At the r²SCAN+rVV10 level, K₂HfSeS₂ (space group Cmcm) shows an electrons per atom (filled shells, K 3p) of 6.0, a band centre from the valence band top (filled shells, K 3p) of -13.49 eV, an electrons per atom (filled shells, Hf 5d) of 2.7, an electrons per atom (filled shells, Se 4p) of 4.9, a band centre from the valence band top (filled shells, Se 4p) of -1.28 eV and an electrons per atom (filled shells, S 3p) of 4.9.